Computed values

crystal & symmetry & case & method & remark & result \\
\hline
m-hafnium oxide & - & Ba-Sn pair (Ba$_{Hf}$–Sn$_{Hf}$) & HSE06 hybrid DFT & the host may rearrange around Ba_Hf–Sn_Hf(0); the host may rearrange around Ba_Hf(0) & association energy ((Ba$_{Hf}$-Sn$_{Hf}$)$^{0}$ from Ba$_{Hf}^{0}$ + Sn$_{Hf}^{0}$, positive = bound) 0.62 eV \\
beta-silicon nitride & - & C-vacancy pair (C$_{Si}$–v$_{N}$) & PBE0 & C_Si–v_N can rearrange into a lower defect & association energy ((C$_{Si}$-v$_{N}$)$^{3+}$ from C$_{Si}^{0}$ + v$_{N}^{3+}$, positive = bound) 3.21 eV; association energy ((C$_{Si}$-v$_{N}$)$^{+}$ from C$_{Si}^{0}$ + v$_{N}^{+}$, positive = bound) 2.74 eV; association energy ((C$_{Si}$-v$_{N}$)$^{0}$ from C$_{Si}^{0}$ + v$_{N}^{0}$, positive = bound) 2.48 eV; association energy ((C$_{Si}$-v$_{N}$)$^{-}$ from C$_{Si}^{0}$ + v$_{N}^{-}$, positive = bound) 1.82 eV; association energy ((C$_{Si}$-v$_{N}$)$^{2-}$ from C$_{Si}^{-}$ + v$_{N}^{-}$, positive = bound) 2.22 eV \\
bixbyite indium oxide & Ia$\bar{3}$, no. 206 & F-Ge pair (F$_{O}$–Ge$_{In}$) & PBE0 & - & association energy ((F$_{O}$-Ge$_{In}$)$^{2+}$ from F$_{O}^{+}$ + Ge$_{In}^{+}$, positive = bound) -0.22 eV \\
HZO & Pc, no. 7 & Sr-H pair (Sr$_{Hf}$–H$_{i}$), an ordered alloy & HSE06 hybrid DFT & the host may rearrange around Sr_Hf–H_i(+2); the host may rearrange around Sr_Hf(+1) & association energy ((Sr$_{Hf}$-H$_{i}$)$^{2+}$ from Sr$_{Hf}^{+}$ + H$_{i}^{+}$, positive = bound) 0.21 eV \\